DFT results

HSE06 gives SnWO4 [C2/c] a volume of the conventional unit cell of 371.0 Å³, a number of atoms in the cell of 24 and a volume per atom of 15.46 Å³.
r2SCAN gives MgAgGa2 [C2/c, monoclinic] a volume of the conventional unit cell of 300.8 Å³ and a number of atoms in the cell of 16.
HSE03 gives Sc2ZrGaC [P4/mmm, tetragonal] a volume of the conventional unit cell (Z = 1) of 89.06 Å³.
r2SCAN predicts that ordered Hg2NI0.75Cl0.25 [P-3m1, trigonal] has a volume of the conventional unit cell (16 atoms) of 448.7 Å³ and a volume per atom of 28.04 Å³.
r²SCAN+rVV10 gives CsLiPbBr4 [P21/m] a volume of the conventional unit cell of 458.4 Å³ and a number of atoms in the cell of 14.
PBEsol predicts that MoReS2Te2 [Imm2, orthorhombic] has a volume of the conventional unit cell (Z = 4) of 509.2 Å³.
PET-MAD-S 1.6 (machine-learned potential) gives Ba2Al3GaSe8 [Pm, monoclinic] a volume of the conventional unit cell of 409.3 Å³, a number of formula units Z of 1 and a volume per atom of 29.24 Å³.
Stillinger-Weber (force field) gives HgZn3S4 [P-4m2, tetragonal] a volume of the conventional unit cell of 168.3 Å³ and a number of formula units Z of 1.
MACE-MPA-0 (machine-learned potential) gives Sc2GeSiO7 [Cm, monoclinic] a volume of the conventional unit cell (Z = 2) of 271.7 Å³.
r²SCAN+rVV10 predicts that KYPdCl6 [P312] has a volume of the conventional unit cell of 257.9 Å³ and a number of formula units Z of 1.
r2SCAN predicts that CaAg9Au17 [Imm2, orthorhombic] has a volume of the conventional unit cell of 956.9 Å³ and a number of formula units Z of 2.
PBEsol predicts that CsKBr2 [P4/mmm, tetragonal] has a volume of the conventional unit cell of 167.8 Å³ and a number of formula units Z of 1.